Boltzmann equation in r2SCAN, with O's mass set to 48 run on molybdenum(III) oxide (R3̄c, rhombohedral), temperature: 300, mass of: O, mass: 48.0 finished: average phonon linewidth-to-frequency ratio at room temperature from the r2SCAN Boltzmann transport equation with the mass of one element modified = 0.32 %, share of κ_lat due to interband phonon tunnelling at room temperature (r2SCAN, Boltzmann equation, mass substitution on one element) = 0.84 %, four-phonon contribution to the total scattering rate of heat-carrying phonons at room temperature with one element's mass modified (BTE, r2SCAN) = 2.0 %, mean free path above which phonons carry half of the heat at room temperature (Boltzmann transport equation, r²SCAN, altered mass for one element) = 45.2 nm